Calculated properties

## Zr₆CON₂ (R3)
r2SCAN meta-GGA results
convex hull distance ΔE_hull: 70 meV per atom
cohesive energy: 6.99 eV/atom
total density of states (TDOS) at EF: 0.41 per eV per atom
bare Sommerfeld coefficient: 9.7 mJ/(mol K²)
density: 6.83 g/cm^3

## AgZn₅Al₆ (Cmmm)
r2SCAN meta-GGA results
convex hull distance ΔE_hull: 63 meV per atom
cohesive energy: 2.60 eV/atom
total density of states (TDOS) at EF: 0.29 per eV per atom
bare Sommerfeld coefficient: 8.2 mJ/(mol K²)
density: 5.30 g/cm^3

## NbGa₂Al (I4/mmm)
r2SCAN meta-GGA results
convex hull distance ΔE_hull: 51 meV per atom
cohesive energy: 4.30 eV/atom
total density of states (TDOS) at EF: 0.14 per eV per atom
bare Sommerfeld coefficient: 1.32 mJ/(mol K²)
density: 6.93 g/cm^3

## Ti₂O₃F (Pmn2₁)
r²SCAN+U results
convex hull distance ΔE_hull: 25 meV per atom
total density of states (TDOS) at EF: 0.24 per eV per atom
bare Sommerfeld coefficient: 3.36 mJ/(mol K²)
density: 4.11 g/cm^3
measured: Ti2O3F (rutile, P42/mnm): density = 4.26 g/cm³ (X-ray density, X-ray cell)